Computed values

Calculations on K3CdNi2F9 (#164) with r2SCAN+U yield a Neel temperature of 64 K, a mean field temperature of 126 K, a Curie Weiss temperature of -141 K, a magnon bandwidth of 32 meV, a fastest magnon speed of 11 km/s and a slowest magnon speed of 7.5 km/s. With HSE06 hybrid DFT, we obtain for lithium tetraborate (#110) a computed band gap of 7.76 eV. Experimentally, Li2B4O7 (I41cd) has an optical gap of 7.3 eV (absorption edge).